strontium thorium nitride (SrThN<sub>2</sub>) in R-3m by r2SCAN+rVV10 → mass density 7.97 g/cm^3, energy relative to competing phases -184 meV per atom, atomization energy per atom 6.09 eV atom⁻¹
Cu2ZrTe3 in C2/m by DFT-r2SCAN → mass density 6.54 g/cm^3, energy relative to competing phases -45 meV per atom, atomization energy per atom 3.99 eV atom⁻¹
elpasolite AlLiK<sub>2</sub>H<sub>6</sub> by DFT-r2SCAN → mass density 1.67 g/cm^3, energy relative to competing phases 7 meV per atom, atomization energy per atom 2.45 eV atom⁻¹ [observed: AlLiK2H6 (R-3m): density = 1.571 g/cm³]
lithium barium strontium nitride (LiBa<sub>2</sub>SrN) in Cmcm by r2SCAN+rVV10 → mass density 3.33 g/cm^3, atomization energy per atom 2.96 eV atom⁻¹
Th3Pt4Sb4 in I-42m by r2SCAN+rVV10 → mass density 10.86 g/cm^3, energy relative to competing phases 232 meV per atom, atomization energy per atom 5.95 eV atom⁻¹
Rb<sub>2</sub>AgBi intermetallic in Cmcm by r2SCAN+rVV10 → mass density 5.25 g/cm^3, energy relative to competing phases -13 meV per atom, atomization energy per atom 2.22 eV atom⁻¹
TiIrPt<sub>2</sub> intermetallic in P4/mmm by DFT-r2SCAN → mass density 17.76 g/cm^3, energy relative to competing phases 12 meV per atom, atomization energy per atom 6.65 eV atom⁻¹, N(E<sub>F</sub>) 0.58 per eV per atom
HgIBr in Pmmn by r2SCAN+D3 → mass density 6.14 g/cm^3, energy relative to competing phases 22 meV per atom
MgTl<sub>2</sub>SiSe<sub>4</sub> in P4/nbm by r2SCAN+rVV10 → mass density 6.10 g/cm^3, energy relative to competing phases 36 meV per atom, atomization energy per atom 3.51 eV atom⁻¹
half-Heusler ScAuSn in F-43m by r2SCAN+rVV10 → mass density 8.97 g/cm^3, energy relative to competing phases -158 meV per atom, atomization energy per atom 4.69 eV atom⁻¹
Ba3Y2Sc2O9 in R-3 by DFT-PBE → mass density 5.39 g/cm^3, energy relative to competing phases -9 meV per atom, atomization energy per atom 6.36 eV atom⁻¹
Li2AlMoO4 in P2/c by r2SCAN+U → mass density 4.68 g/cm^3, energy relative to competing phases 32 meV per atom